Computed values

r2SCAN meta-GGA gives NaBaHg6 (P-6m2) a net magnetisation of 0.00 μB per formula unit. HSE06 hybrid DFT predicts that NpCl4 (I41/amd) has a total spin moment per formula unit of 3.0 μB. r2SCAN meta-GGA predicts that TaN (Pm) has a magnetic moment of 0.00 μB/formula unit. r2SCAN meta-GGA predicts that the bismuth aluminum chromium oxide Bi4Al7CrO18 (P2, #3) (remark: the magnetic order is undecided) has a net magnetisation of 3.0 μB per formula unit. GGA-PBE predicts that intermetallic Ca2Au3Al (P6_3/mmc, #194) has a magnetic moment of 0.00 μB/formula unit. r2SCAN meta-GGA predicts that NaCl-type RhN (remark: the magnetic order is undecided) has a total magnetic moment of 0.17 μB/formula unit. r2SCAN meta-GGA gives the iron zinc germanide Fe3Zn3Ge4 (Im-3m, #229) a net moment of 0.00 μB/formula unit. r2SCAN meta-GGA predicts that the hafnium zirconium carbide Hf14Zr2C9 (R-3m, #166) has a total magnetization per formula unit of 0.00 Bohr magnetons. HSE12 predicts that intermetallic FeGa (Cmcm, #63) (remark: not the ground state) has a total magnetic moment per formula unit of 2.76 μB. r2SCAN meta-GGA gives the strontium plutonium rhenium nitride Sr3PuRe2N8 (P-3m1, #164) a total spin moment of 0.00 μB/formula unit. r2SCAN+U predicts that the silver magnesium manganese oxide Ag2MgMn2O6 (R-3, #148) has a total magnetization per formula unit of 6.00 Bohr magnetons. r2SCAN+rVV10 predicts that CrGeS3 (R-3, #148) has a total magnetic moment of 0.00 μB per formula unit. r2SCAN+D4 predicts that As2O3 (F-43m, #216) has a total magnetization per formula unit of 0.00 Bohr magnetons. LAK gives the barium cobalt nickel arsenide BaCoNiAs2 (I-4m2, #119) (remark: other calculations of this phase find no net moment) a net moment of 1.93 μB/formula unit. r2SCAN meta-GGA gives ZnPd2SiO5 (P2/c, #13) a total magnetic moment of 0.00 μB per formula unit. r2SCAN meta-GGA gives CaNb18O45 (C2/m) a total magnetic moment of 0.00 μB per formula unit. r2SCAN meta-GGA gives intermetallic Mg2Ag (I4/mmm, #139) a total magnetic moment of 0.00 μB/formula unit. RPBE gives cubic VO (remark: in its own antiferromagnetic order) a net moment of 0.00 μB/formula unit. r2SCAN meta-GGA predicts that the zinc zirconium oxide ZnZrO3 (P6_3mc, #186) has a net moment per formula unit of 0.00 μB. r2SCAN meta-GGA predicts that CaCu5-type YCu5 has a total magnetization per formula unit of 0.00 Bohr magnetons. DFT-LDA gives the lithium chromium sulfide LiCrS2 (P-3m1, #164) (remark: not the ground state) a net magnetic moment of 3.00 μB per formula unit. r2SCAN+U+rVV10 gives Mg7MnO6(AsO4)2 (P3, #143) a net moment of 0.00 μB/formula unit. r2SCAN+rVV10 predicts that Cs2HgGeO4 (C2) has a magnetic moment of 0.00 μB per formula unit. r2SCAN+rVV10 gives MoO(PO4) (P4/n, #85) a net moment per formula unit of 0.00 μB. r2SCAN+rVV10 gives the silver iron aluminum sulfide Ag5Fe3Al2S10 (Pm, #6) a total spin moment per formula unit of 0.00 μB. r2SCAN+U gives the barium nickel technetium oxide Ba4NiTc2O12 (R-3m, #166) a total spin moment of 2.00 μB per formula unit. optB86b-vdW predicts that YSbTe4 (P4mm, #99) has a magnetic moment of 0.00 μB per formula unit. r2SCAN meta-GGA gives the vanadium chromium silicide V2Cr3Si3 (Ibam, #72) a magnetic moment of 0.00 μB/formula unit. r2SCAN+rVV10 gives Hf3TiGe7TcF32 (P1) (remark: the magnetic order is undecided) a net magnetic moment of 5.00 μB per formula unit. revTPSS predicts that UAl3 (Pm-3m) (remark: in its own antiferromagnetic order) has a total magnetic moment per formula unit of 0.00 μB. r2SCAN0 gives cubic perovskite TlMnCl3 (Pm-3m) (remark: in its own antiferromagnetic order) a magnetic moment of 0.00 μB per formula unit. r2SCAN+U predicts that the lithium magnesium cobalt fluoride LiMgCoF6 (P4_2nm, #102) has a total magnetic moment of 0.00 μB per formula unit.